Computed values

compound & symmetry & method & closest Cu–Sb contact distance [angstrom] & closest Ca–Sb contact distance [angstrom] \\
\hline
Ca$_{2}$Cu$_{6}$Sb$_{5}$ & I4/mmm, no. 139 & r2SCAN & 2.59 & 3.37 \\